Within DFT-PBEsol, Rb2NaTa3O9 [No. 164] is found to have a unit cell volume of 191.7 Å³ and a number of formula units Z of 1.
PbSi5C6 [P31m] was studied in DFT-PBEsol, where its unit cell volume equals 138.1 Å³, its number of formula units Z equals 1 and its volume per atom equals 11.51 Å³.
KOH [P21/c] was studied in DFT-HSE06, where its unit cell volume equals 170.0 Å³ and its number of formula units Z equals 4.
Within PW91, CaAl2Si2-type BaMg2As2 [P-3m1] is found to have a unit cell volume (5 atoms) of 137.1 Å³.